Simulation summary

## AuAgRbCl6 (P1)
r2SCAN+rVV10 results
spacing between the uppermost valence band and the next one of like spin: 0.42 eV